DFT results

GaIr₂CaP in P4/nmm
functional: r2SCAN
ρλ product along the least favorable axis: 18.3 ×10⁻¹⁶ Ω m²

SnPt₈La₂ in Amm2
functional: r2SCAN
ρλ product along the least favorable axis: 28.3 ×10⁻¹⁶ Ω m²